Computed values

At the r2SCAN + spin-orbit coupling level, wurtzite-stannite CZGeS (remark: The undoped crystal's own electrons and holes change the coefficient by 10 μV/K or more up to 10¹⁸ per cm³ at 900 K, and the second set's often at heavier doping and lower temperature too. Those values hang on the gap, and on giving electrons and holes the same relaxation time. r2SCAN usually makes a gap too narrow. HSE06 gives these bands a gap of 1.77 eV) shows a thermopower S (undoped, a direction, 600 K) of -343 uV/K, a thermopower S (undoped, a direction, 900 K) of -269 uV/K, a Seebeck coefficient along b at zero doping and T = 600 K of -642 uV/K, a Seebeck coefficient along b at zero doping and T = 900 K of -398 uV/K, an intrinsic Scc(600 K) of -613 uV/K and an intrinsic Scc(900 K) of -369 uV/K.
According to r²SCAN, yttrium hypocarbide (Y2C) in Cmcm, No. 63 has a CIELAB lightness L* of 67, a redness (a*) of 2, a colour coordinate b* of 4 and a metric chroma C*ab of 5.
At the r²SCAN level, LaIrSn3 in Pmn2_1, No. 31 shows an Im ε_inter at ħω = 3 eV of 17 and an Im ε_inter at ħω = 5 eV of 9.2.
According to r2SCAN+rVV10 with HSE06 band edges, the point defect F(Te) in bismuth tellurium iodide (BiTeI) in P2_1/m, No. 11 (remark: further charges may be stable) has a (+1/-1) charge transition level above the VBM of 1.15 eV and a (+1/-1) charge transition level below the CBM of 0.57 eV.
At the r²SCAN level, Ni23Ge6Se4 in C222 shows a formation energy per atom of -0.26 eV per atom.
According to r2SCAN+rVV10, a (010) slab of Sr2ScGaTe5 in Cmc2_1, No. 36 (a half-occupied layer of Te termination above Te) has an energy of occupied surface states above the valence band maximum of 0.67 eV and a mean in-plane tensile surface stress of 0.1 N/m.
According to r²SCAN, MgCuSi2P4 in I-4, No. 82 has a magnetic moment on the copper atom of 0.09 μ_B and a magnetic moment on the phosphorus atom of 0.03 μ_B.
At the rVV10 level, α-tetrathiafulvalene (C6H4S4) in P2_1/c, No. 14 shows a harmonic mean of the directional hole effective masses of 2.032 mₑ.
At the r²SCAN level, dilute-limit Si incorporation in body-centered cubic molybdenum (remark: it replaces Mo) shows a dissolution energy from the elemental solute of -0.58 eV, a dissolution enthalpy under solute-saturated conditions of 0.74 eV, a volume change of -3.6 Å³ per solute atom and a vacancy–solute binding energy at the most strongly binding neighbor site of 0.11 eV.
At the r2SCAN+U+rVV10 level, LiVCl4 in P-1, No. 2 shows a high-frequency edge of the phonon DOS of 411 cm⁻¹, a zone-center wavenumber νLO of the highest longitudinal mode of 411 cm⁻¹, a first moment of the normalized phonon density of states of 209 cm⁻¹, a θD (from mean phonon frequency) of 401 K, a largest gap in the phonon spectrum of 0 cm⁻¹ and a zero-point vibrational energy of 38.9 meV per atom.
At the the study of a defect in DD-RSH-CAM (in r2SCAN's lattice) level, Li on Zn's site in Zn3BeS4 in R3m shows a DD-RSH-CAM donor ionization energy of 3.98 eV, a defect acceptor level above the VBM (DD-RSH-CAM) of 0.62 eV and a min(ET − EV, EC − ET) for the deepest defect level in DD-RSH-CAM of 0.62 eV.
At the GGA-PBEsol level, CdRhNiHg in F-43m shows a wavenumber of the lowest-lying optical phonon at the Brillouin zone centre (negative if imaginary) of 136.4 cm⁻¹.
At the HSE level, Na2Rh2GeS6 in C2/m, No. 12 shows a computed E_gap of 2.63 eV.
At the HSE06 + spin-orbit coupling level, holes in SrLa2HfO6 in R3, No. 146 shows a Seebeck coefficient at 600 K and a carrier concentration of 1e+18 cm⁻³ of 810 uV/K, a Seebeck coefficient at 600 K and a carrier concentration of 1e+19 cm⁻³ of 612 uV/K, a Seebeck coefficient at 600 K and a carrier concentration of 1e+20 cm⁻³ of 414 uV/K and a Seebeck coefficient at 600 K and a carrier concentration of 1e+21 cm⁻³ of 218 uV/K.
At the r²SCAN level, WMo2Ni2 in I4mm (-0.8% uniaxial strain along [001]) shows an average volume per atom of 13.6 Å^3/atom.
At the r2SCAN+rVV10 level, YInSn2Cl8 in P-1, No. 2 shows a Vzz at the Y nucleus of -3.32 ×10²¹ V/m², an yttrium electric field gradient (EFG) asymmetry parameter of 0.27, a Vzz at the In nucleus of -3.86 ×10²¹ V/m², an indium electric field gradient (EFG) asymmetry parameter of 0.68, an abs(CQ) for In of 72.0 MHz and a max. NQR freq. (In) of 11.5 MHz.
At the HSE06+D3 level, XeF4 in I4/m shows a computed E_gap of 5.31 eV.
At the r²SCAN level, amorphous Zr82Y18 oxide (remark: a learned potential made the glass) shows an ε(0) of 24.134.
According to HSE, Sr2Cu3ZnSn4 in C222, No. 21 has a DOS within ~0.4 eV of EF of 0.291 states/eV per atom.
At the r²SCAN level, Zr3Ni6Zn2 in Im-3m, No. 229 shows a modulus of rigidity of 74.0 GPa, a Young's modulus E of 191 GPa, a Poisson ratio of 0.29, a theoretical density of 8.13 g/cc, a bulk modulus of 153 GPa and a universal anisotropy index A^U of 0.42.
At the PBE0 level, ordered Ba0.5Sr0.5Dy2O4 in Pmc2_1, No. 26 shows an electronic dielectric constant of 3.77, a min. optical phonon freq. (Γ point) of 52 cm⁻¹ and a max. Gamma-point phonon frequency (incl. LO/TO splitting) of 636 cm⁻¹.
According to PET-MAD-S 1.6 (machine-learned potential), Hg2Al in Cmmm has a wavenumber of the lowest-lying optical phonon at the Brillouin zone centre (negative if imaginary) of -76.62 cm⁻¹.
According to r²SCAN, MgCu2-type SrAl2 in Fd-3m, No. 227 has an unscreened intraband plasma energy of 5.35 eV, a lowest volume plasmon energy Ep of 12.53 eV, a quasi-static Q_LSPR (−ε1/ε2) at 633 nm of 0.49, a solar absorptivity of the opaque material of 35 %, a T_vis of a 10 nm film of 30 % and an avg. Im ε_inter for λ from 800 to 2500 nm of 34.
At the r2SCAN+rVV10 shifted to the HSE06 gap level, Sr6BiSb2As in P2_1/c, No. 14 shows a long-wavelength refractive index of 2.84, an electronic dielectric constant of 8.09, a real refractive index (589 nm) of 3.59, a birefringence Δn at long wavelengths of 0.072, a birefringence Δn at 589 nm of 0.310 and an E_onset (direct absorption, α = 1/μm) of 1.37 eV.
According to HSE06 + spin-orbit coupling, n-type conduction in Ba2SnS4 in P2_1/c, No. 14 has a Seebeck coefficient at 900 K and a carrier concentration of 1e+18 cm⁻³ of -556 uV/K, a Seebeck coefficient at 900 K and a carrier concentration of 1e+19 cm⁻³ of -360 uV/K, a Seebeck coefficient at 900 K and a carrier concentration of 1e+20 cm⁻³ of -180 uV/K and a Seebeck coefficient at 900 K and a carrier concentration of 1e+21 cm⁻³ of -64 uV/K.
At the r²SCAN level, La2Zn3Al5 in P-4m2 shows a bulk modulus of 77 GPa.
According to r²SCAN, Mn2TiS4 in Cm, No. 8 (absolute temperature 300 K) has a third-order anharmonic force in classically sampled thermal configurations as a percent of the harmonic force of 20, a four-phonon percentage of the total scattering rate of heat-carrying phonons of 7 and a tunnelling contribution as a percentage of thermal conductivity of 13.
According to GGA-PBEsol, Sc2Au2CdCu in I4/mmm, No. 139 has a wavenumber of the lowest-lying optical phonon at the Brillouin zone centre (negative if imaginary) of 35.10 cm⁻¹.
According to r²SCAN, SrMg3Au2 in P6/mmm has a ρλ along the worst axis of 22.5 ×10⁻¹⁶ Ω m².
At the r²SCAN level, Sc4ZrCo in C2/m, No. 12 shows a site-averaged Co spin moment ms in atom-centred spheres of 1.23 μ_B.
According to r²SCAN, Sr2Pd3Ag in R-3m has an unscreened intraband plasma energy of 3.95 eV, a lowest principal unscreened plasma frequency of 3.81 eV, a lowest volume plasmon energy Ep of 7.40 eV, a quasi-static Q_LSPR (−ε1/ε2) at 633 nm of 0.04, a solar absorptivity of the opaque material of 45 % and a T_vis of a 10 nm film of 27 %.
According to r2SCAN+rVV10, Li2Pd(OH)6 in P-3, No. 147 has an effective mass of electrons of 1.70 mₑ.